Simulation summary

| Compound | Theory | Remark | Result |
|---|---|---|---|
| Fm-3m YB12(100) on Pcca BiGaO3(001) | r²SCAN+rVV10 | this method failed a lab check: work of separation | W_sep 1.94 J/m² |
| Cmcm BaPdS2(110) on P63/mmc CuScO2(10-10) | r²SCAN+rVV10 | - | W_sep 0.42 J/m²; minimum distance across the interface d_min 2.87 Å; interface dipole (ID) -0.51 eV |
| Bi3Se4(0001) on aluminum antimonide (111)B | r²SCAN+rVV10 | this method failed a lab check: work of separation | W_sep 0.700 J/m² |
| hexagonal cadmium sulfide (10-10) on CaMg2As2(10-11) | r²SCAN+rVV10 | - | W_sep 0.72 J/m²; minimum distance across the interface d_min 2.43 Å; interface dipole (ID) 1.65 eV |
| P6422 TaSi2(10-10) on P-4m2 AlInP2(112) [zincblende (110)] | r²SCAN+rVV10 | this method failed a lab check: work of separation | W_sep 1.83 J/m² |
| yttrium oxide (110) on Sr3BiN(110) | r²SCAN+rVV10 | - | W_sep 0.92 J/m²; minimum distance across the interface d_min 2.39 Å; interface dipole (ID) -0.35 eV |
| Nb5Te4(100) on tungsten diselenide (0001) | r²SCAN+rVV10 | this method failed a lab check: work of separation | W_sep 0.187 J/m² |
| P4/mmm TiAlN2(001) [rock salt (100)] on Fm-3m TiC(100) | r²SCAN+rVV10 | - | W_sep 2.07 J/m²; minimum distance across the interface d_min 2.10 Å; Φ(film) − Φ(substrate) -3.01 eV |
| scandium trialuminide (111) on top of rhombohedral trifluoride-structured aluminum fluoride (01−12) | r²SCAN+rVV10 | this method failed a lab check: a work of adhesion's change between two substrates | W_sep 0.58 J/m²; interfacial work of adhesion (bounded above by 2γ of the metal) 0.58 J/m²; Young contact angle θY 128 ° |
| lead selenide (100) on cubic lead titanate (100) | r²SCAN+rVV10 | - | W_sep 0.567 J/m²; minimum distance across the interface d_min 2.69 Å; interface dipole (ID) -0.0854 eV |
| two-layer Zr3Te2 slab | r²SCAN+rVV10 | this method failed a lab check: work of separation | work of separation W_sep 0.441 J/m² |
| ScRh3(100) on yttrium tetraboride (110) | r²SCAN+rVV10 | - | W_sep 4.80 J/m²; minimum distance across the interface d_min 1.98 Å; Φ(film) − Φ(substrate) 0.0620 eV |